| Crystal | Space group | Theory | Remark | Result |
|---|---|---|---|---|
| sulvanite Cu3NbS4 | P-43m | GGA-PBEsol | - | unit-cell volume (8 atoms) 158.6 Å³ |
| cubic ZnCdAl₄O₈ | F-43m | MACE-MPA-0 (machine-learned potential) | - | unit-cell volume 575.2 Å³; number of formula units Z 4; volume per atom 10.27 Å³ |
| trigonal InGaSb₂ | P3m1 | PBE+D4 | - | unit-cell volume 128.2 Å³; number of formula units Z 1 |
| orthorhombic V₃Cu₅ | Amm2 | GGA-PBEsol | doubtful | unit-cell volume (Z = 2) 193.2 Å³ |
| Y3CoPd | P21/m | r²SCAN | - | unit-cell volume 481.4 Å³; number of atoms in the cell 20 |
| orthorhombic Sn₂HfSiO₈ | Cmm2 | r²SCAN | - | unit-cell volume 265.1 Å³; number of atoms in the cell 24; volume per atom 11.04 Å³ |
| tetragonal DyFe₂Si₂ | I4/mmm | PET-OMat-S (machine-learned potential) | - | unit-cell volume (10 atoms) 148.6 Å³; volume per atom 14.86 Å³ |
| monoclinic Bi₆MoO₉Cl₆ | C2/m | r2SCAN+D4 | - | unit-cell volume 1572 Å³; number of atoms in the cell 88 |
| Ir2Ni | Immm | r²SCAN | - | unit-cell volume (6 atoms) 78.65 Å³ |
| W2N | P63/mmc | BEEF-vdW | - | unit-cell volume 74.19 Å³; number of atoms in the cell 6 |
| trigonal In₅AlAs₆ | P3m1 | LDA | - | unit-cell volume (12 atoms) 319.7 Å³ |
| tetragonal ordered In₀.₅Ga₀.₅S | P4/mmm | r²SCAN | - | unit-cell volume (4 atoms) 80.89 Å³ |
| orthorhombic ScTi₄N₆ | Cmcm | r²SCAN | - | unit-cell volume 443.5 Å³; number of formula units Z 4 |
| monoclinic Cu₂SiTe₃ | Cc | r²SCAN | - | unit-cell volume (24 atoms) 623.8 Å³ |
| orthorhombic InOCl | Pmmn | vdW-DF-cx | - | unit-cell volume 120.5 Å³; number of atoms in the cell 6; volume per atom 20.08 Å³ |
| hexagonal Ba₃Ni₃As₄ | P-62m | r²SCAN | - | unit-cell volume 260.5 Å³; number of atoms in the cell 10 |
| hexagonal Ti₂Al | P6₃/mmc | EAM (force field) | - | unit-cell volume 108.5 Å³; number of atoms in the cell 6 |
| trigonal Ga₄TeSe₃ | P3m1 | PET-OMat-S+D3(BJ) (machine-learned potential) | - | unit-cell volume 413.1 Å³; number of formula units Z 2; volume per atom 25.82 Å³ |
| trigonal CdTiTeO₆ | P312 | B3LYP | - | unit-cell volume (9 atoms) 114.4 Å³; volume per atom 12.71 Å³ |
| monoclinic SrLu₅Al₅SiO₁₈ | P2₁ | r²SCAN | - | unit-cell volume 597.0 Å³; number of atoms in the cell 60 |
| tetragonal Ba₆CaAu | I4/mmm | HSE06 | - | unit-cell volume 868.2 Å³; number of formula units Z 2 |
| orthorhombic HfNb₂P | Cmcm | GGA-PBEsol | - | unit-cell volume (Z = 4) 271.8 Å³ |
| cubic CaMgGe | F-43m | PET-OMat-S (machine-learned potential) | - | unit-cell volume 313.8 Å³; number of formula units Z 4; volume per atom 26.15 Å³ |
| orthorhombic Cd₃In₂Al | Cmmm | r²SCAN | - | unit-cell volume 279.8 Å³; number of formula units Z 2 |